compound & symmetry & case & theory & result \\
\hline
TiTaO4 & I41/a & element: Ti & PBEsol+U+V (U and V by linear response) & largest magnetic moment on any atom calculated with PBEsol+U+V 0.71 μB \\
Zr$_{2}$Ti$_{2}$Pd$_{3}$PtSi$_{4}$ & #42 & - & DFT-r2SCAN & CBM effective mass 0.97 mₑ \\
InGa2Al2N5 & R3m & - & TASK & calculated energy band gap 1.9 eV \\
Li$_{2}$AgSb(100) covered by LiF(100) & - & - & r2SCAN+rVV10 with HSE06 band edges & barrier height for holes going from LiF to Li$_{2}$AgSb -7.16 eV; barrier height for electrons going from Li$_{2}$AgSb to LiF 4.03 eV \\